Simulation summary

We ran r2SCAN+rVV10 on C20H14N2 (P-1) and found that its hull distance is 304 meV per atom, its cohesion energy is 5.31 eV atom⁻¹ and its ρ is 1.33 g/cm³.
We ran hybrid DFT (HSE06) on ordered Cd0.75Zn0.25Se (R3m) (at 4 GPa) and found that its lowest zone-center optical phonon frequency (negative if imaginary) is 24.66 cm-1.
When BiSbSTe2 (Cm) (+2% uniaxial strain along [010], other dimensions held) is calculated with HSE06+D3(BJ), the calculated smallest valence-to-conduction band gap at the same k-point is 0.751 eV.
Experimentally, unstrained ZnSiAs2 (I-42d) has a smallest direct gap of 2.12 eV (300 K, reflectance spectra). When chalcopyrite ZnSiAs2 (-3.6% biaxial strain in the (110) plane) is calculated with hybrid DFT (HSE06), the calculated smallest valence-to-conduction band gap at the same k-point is 1.278 eV, the E_strain is 30.41 meV per atom and the mean in-plane stress σ∥ (positive = tensile) is -6.258 GPa.